When CeSi (Pnma) is measured, the density is 5.67 g/cm³ (X-ray density).
Q: What does DFT (r2SCAN) give for CeSi (cerium monosilicide) (space group No. 123)?
A: The ρ is 6.09 g/cm³, the cohesive energy E_c is 4.83 eV atom⁻¹ and the N(E_F) is 0.885 per eV per atom.

Task: estimate the r2SCAN+rVV10 result for CuAsO4 (space group C2/c).
Answer: ρ 4.31 g/cm³, E_hull (compound itself excluded from the hull) 79 meV/atom and cohesive energy E_c 4.09 eV atom⁻¹

Q: What does DFT (r2SCAN) give for ZrMnAl (space group Imma)?
A: The ρ is 5.51 g/cm³, the cohesive energy E_c is 4.59 eV atom⁻¹ and the N(E_F) is 0.68 per eV per atom.

Task: estimate the r2SCAN+rVV10 result for NaSn (space group P4/mmm).
Answer: ρ 4.67 g/cm³, cohesive energy E_c 2.52 eV atom⁻¹ and N(E_F) 0.39 per eV per atom

Q: What does r2SCAN+U give for SrCdFe2O5 (space group No. 9)?
A: The ρ is 5.62 g/cm³ and the E_hull (compound itself excluded from the hull) is 28 meV/atom.

Q: What does DFT-PBE give for La5Pb3Se (space group No. 193)?
A: The ρ is 7.81 g/cm³, the E_hull (compound itself excluded from the hull) is -28 meV/atom, the cohesive energy E_c is 4.58 eV atom⁻¹ and the N(E_F) is 0.81 per eV per atom.

Q: What does r2SCAN+rVV10 give for BaPd3SnP2 (space group No. 166) (NM calculation)?
A: The ρ is 6.54 g/cm³, the cohesive energy E_c is 4.31 eV atom⁻¹ and the N(E_F) is 0.244 per eV per atom.

Q: What does DFT-PBEsol give for CaCo2Si2 (space group No. 139)?
A: The ρ is 4.90 g/cm³ and the N(E_F) is 0.39 per eV per atom.

Task: estimate the r2SCAN+rVV10 result for Cs3BiBr6 (cesium hexabromobismuthate(III)) (space group No. 84).
Answer: ρ 4.70 g/cm³, E_hull (compound itself excluded from the hull) -16 meV/atom and cohesive energy E_c 3.01 eV atom⁻¹

Task: estimate the r2SCAN+U result for Cs2FeSnF6 (space group No. 71).
Answer: ρ 5.07 g/cm³ and E_hull (compound itself excluded from the hull) 65 meV/atom

Task: estimate the r2SCAN+rVV10 result for La2CuTcO6 (space group No. 14).
Answer: ρ 7.13 g/cm³, E_hull (compound itself excluded from the hull) 2 meV/atom and cohesive energy E_c 6.27 eV atom⁻¹

In the lab, BN (F-43m) shows a density of 3.4 g/cm³ (zincblende, technical-grade ceramic, approximate guide value) and a = 3.615 Å (cubic (fcc)).
Task: estimate the DFT-PBEsol result for c-boron nitride.
Answer: ρ 3.511 g/cm³, average distance from each atom to its closest neighbor 1.562 Å, length of lattice vector a 3.607 Å and average N-site bond length (4 nearest neighbors) 1.562 Å

Q: What does DFT (r2SCAN) give for LaCoBeP2 (space group No. 119)?
A: The ρ is 5.67 g/cm³, the E_hull (compound itself excluded from the hull) is 76 meV/atom, the cohesive energy E_c is 4.75 eV atom⁻¹ and the N(E_F) is 0.56 per eV per atom.

As measured, CuF2 (P21/c) has a density of 4.85 g/cm³.
Q: What does r2SCAN+D4 give for CuF2 (copper(II) fluoride) (space group No. 86)?
A: The ρ is 5.07 g/cm³ and the E_hull (compound itself excluded from the hull) is 19 meV/atom.

Q: What does DFT (r2SCAN) give for CsBiPtO3 (space group No. 12)?
A: The ρ is 6.62 g/cm³, the E_hull (compound itself excluded from the hull) is 142 meV/atom and the cohesive energy E_c is 3.89 eV atom⁻¹.

Task: estimate the DFT-PBEsol result for In2AlSb2As (space group No. 44).
Answer: ρ 5.242 g/cm³, average distance from each atom to its closest neighbor 2.615 Å, length of lattice vector a 4.404 Å, cell length b 13.29 Å, unit cell dimension c 6.225 Å and average Sb-site bond length (4 nearest neighbors) 2.765 Å